First-principles data

formula	method	remark	calculated band gap of the dielectric [eV]
a-Sc0.6Si0.4O1.03N0.44 on a GaN substrate	dielectric-dependent PBE0	a learned potential made the glass	5.289
amorphous Sr0.6Ti0.4O1.4 on 4H-SiC	dielectric-dependent PBE0	a learned potential made the glass	5.837
amorphous Ga0.6Y0.4O0.91N0.39 on InGaAs2	dielectric-dependent PBE0	a learned potential made the glass; this method failed its lab check	3.819
amorphous Al0.8La0.2O1.29N0.14 on GaN	dielectric-dependent PBE0	a learned potential made the glass	6.039
a-Mg0.8Si0.2O1.03N0.11 on a 4H-SiC substrate	dielectric-dependent PBE0	a learned potential made the glass	5.700
a-Mg0.8Nb0.2O1.11N0.12 on a monolayer MoTe2 substrate	dielectric-dependent PBE0	a learned potential made the glass; this method failed its lab check	5.411
a-SnO2 on a monolayer MoS2 substrate	dielectric-dependent PBE0	a learned potential made the glass; this method failed its lab check	2.889
a-Nb0.7Ti0.3O2.35 on a 4H-SiC substrate	dielectric-dependent PBE0	a learned potential made the glass	5.31
amorphous Zr0.9Y0.1O1.95 on AlGaAs2	dielectric-dependent PBE0	a learned potential made the glass; this method failed its lab check	5.486
amorphous Ti1O1.22N0.52 on 4H-SiC	dielectric-dependent PBE0	a learned potential made the glass	3.085
amorphous Zr0.8Si0.2O1.71N0.19 on GaN	dielectric-dependent PBE0	a learned potential made the glass	5.186